When CaBrCl (P21/c) is calculated with PBE, the volume of the unit cell (12 atoms) is 355.1 Å³.
We ran PBEsol on HgTlAlSeTe3 (No. 1) and found that its volume of the unit cell is 221.0 Å³, its number of atoms in the cell is 7 and its volume per atom is 31.58 Å³.
When CaO2 (No. 139) is calculated with PBEsol, the volume of the unit cell (6 atoms) is 70.97 Å³.
When KLiPaTe3 (Cmcm) is calculated with r2SCAN+rVV10, the volume of the unit cell (24 atoms) is 797.5 Å³.